Formula	Symmetry	Theory	Result
monoclinic Al6Se5S	Cm	rev-vdW-DF2	cell volume V 589.3 Å³; number of atoms in the cell 24; volume per atom 24.55 Å³
orthorhombic Lu6Zn5Si	Cmmm	r2SCAN meta-GGA	cell volume V (24 atoms) 493.3 Å³
tetragonal zinc telluride	P42/mnm	r2SCAN+D3(BJ)	cell volume V (8 atoms) 236.5 Å³
FeSi-type AuBe	-	DFT (PBEsol)	cell volume V 102.4 Å³; number of atoms in the cell 8
post-aragonite strontium carbonate	-	HSE06 hybrid DFT	cell volume V 118.9 Å³; number of atoms in the cell 10; volume per atom 11.89 Å³
orthorhombic CuAl4	Ccce	MACE-MPA-0 (machine-learned potential)	cell volume V (Z = 4) 340.2 Å³
trigonal Ba3NbSn2O9	P-3m1	MACE-MPA-0 (machine-learned potential)	cell volume V (15 atoms) 222.3 Å³
tetragonal CuAlGeTe4	I-4	HSE06+D3	cell volume V (Z = 2) 387.9 Å³
orthorhombic CdPtAgAu5	Immm	DFT (PBEsol)	cell volume V 270.0 Å³; number of formula units Z 2
tetragonal CeAsN	P4/nmm	r2SCAN meta-GGA	cell volume V 117.8 Å³; number of formula units Z 2
cubic IrSbTe	P213	DFT-LDA	cell volume V 260.9 Å³; number of atoms in the cell 12; volume per atom 21.74 Å³
tetragonal MnFeNi2	I-4m2	MEAM (force field)	cell volume V (Z = 2) 92.75 Å³